First-principles data

We ran MS-PBEl on Ga3SbNAs3 (space group Pmm2) and found that its mean density of states in a window of roughly ±0.2 eV centred on EF is 0.436 states/eV per atom.